Calculated properties

According to DFT (PBE), Ge2Sn (space group P-3m1, No. 164) has a volume of the unit cell (Z = 2) of 168.3 Å³.
According to r²SCAN+rVV10, Ba5CaIn2O2 (space group I4/mmm, No. 139) has a volume of the unit cell of 621.2 Å³ and a number of atoms in the cell of 20.